## Ga3VO7 (#160)
r²SCAN results
refractive index n⊥ for polarisation normal to c: 1.970
nc: 1.969

## LiBeSb (#186)
r²SCAN results
refractive index n⊥ for polarisation normal to c: 3.382
nc: 3.507

## InSbSe (Cm)
r²SCAN results
index of refraction (polarization at polar angle 14° from z, azimuth 180° from x): 3.183
refractive index for light polarized along the b axis: 3.511
index of refraction (polarization at polar angle 76° from z, azimuth 0° from x): 3.692

## BPSe4 (#82)
r²SCAN results
refractive index n⊥ for polarisation normal to c: 2.652
nc: 2.643

## Cu2GaAlS4 (#121)
r²SCAN results
refractive index n⊥ for polarisation normal to c: 2.534
nc: 2.626

## Ga2AlSb3 (I-4m2)
r2SCAN and r2SCAN+rVV10 results
refractive index n⊥ for polarisation normal to c: 3.629
nc: 3.622